Ti2S (space group P63/mmc) by PBEsol => N(E) within ~0.2 eV of E_F 0.702 states/eV per atom, shear modulus (VRH average) 74.32 GPa, isotropic Young's modulus in the Voigt–Reuss–Hill (VRH) scheme 188.6 GPa, stiffness matrix element C11 197.2 GPa, stiffness matrix element C12 87.15 GPa, stiffness matrix element C13 96.72 GPa
TiHfB4 (0001) surface (space group No. 191) by r2SCAN => H2O adsorption energy ΔE_ads in the molecular state from r2SCAN -0.72 eV
C10H8CdCl2I2N2 (space group P21/c) by r2SCAN+SOC => hole-band spin splitting 0.00 meV, valence-band spin-splitting coefficient α 0.00 eV Å, SOC-induced conduction-band spin splitting 0.00 meV, spin-splitting strength α in the conduction band 0.00 eV Å
CuPt12Mg3 (space group No. 123) by r2SCAN => distance between the nearest platinum and copper atoms 2.73 angstrom, minimum Pt–Pt interatomic distance 2.73 angstrom, distance between the nearest magnesium and platinum atoms 2.77 angstrom
Zn4Bi2IBr (space group I-4) by LDA => volume 29.3 Å^3/atom
Pd3Zn (space group I4/mmm) by r2SCAN => electronic density of states at the Fermi level N(E_F) 0.56 per eV per atom
BaPdAgZn, (11-20) film, about 9 Å thick by HSE06 => N(E) within ~0.2 eV of E_F 0.331 states/eV per atom
PtCuBa2O6 (space group No. 164) by r2SCAN+U => distance between the nearest copper and oxygen atoms 1.99 angstrom, distance between the nearest platinum and oxygen atoms 1.99 angstrom, distance between the nearest barium and oxygen atoms 2.86 angstrom
RhHf3Si3 (space group No. 63) by r2SCAN => C11 288 GPa, C12 105 GPa, C13 140 GPa, C22 351 GPa, C23 77.7 GPa, C33 320 GPa
ZnV2Ti2 (space group No. 139) by r2SCAN => average Ti Bader charge 0.93 e, average V Bader charge -0.35 e, average Zn Bader charge -1.14 e
Zn2TeS (100) surface (space group No. 33) by r2SCAN => γ_surf 0.35 J/m^2
Hg2AgI (space group No. 160) by r2SCAN+rVV10 => CBM effective mass 0.67 m_0
InMnV6 (space group No. 200) by r2SCAN => unscreened Drude plasma energy 2.80 eV, ħω of the lowest plasmon 19.52 eV, −Re(ε)/Im(ε) at a wavelength of 633 nm 0.31, solar absorptance at zero transmittance 35 %, light transmittance τ_v of a 10 nm layer 18 %, average interband contribution to Im(ε) in the 800–2500 nm range 64
TiTaN (space group No. 129) by PBEsol => volume 12.3 Å^3/atom
Tl4SiSe4 (space group No. 15) by r2SCAN+rVV10 shifted to the HSE06 gap => long-wavelength refractive index 3.05, optical dielectric constant 9.28, refractive index at 589 nm 3.80, long-wavelength birefringence 0.088, refractive-index anisotropy at 589 nm 0.273, direct absorption onset at α = 1 μm⁻¹ 1.99 eV
NiHg4F10 (space group No. 12) by r2SCAN+U => net magnetic moment μ 0.00 μB per atom